Simulation summary

[r2SCAN] trigonal Cr2HoKO8 (P-3m1) (remark: 4f levels left out): E_hull = 0.0 meV atom⁻¹, crystal density = 3.48 g/cc